First-principles data

| Formula | Case | Theory | Remark | Transition level ε(0/+) measured from the VBM [eV] |
|---|---|---|---|---|
| m-HfO$_{2}$ | interstitial F atom | r²SCAN | F_i(+1) can rearrange into a lower defect; the host may rearrange around F_i(0); F_i can rearrange into a lower defect | -0.06 |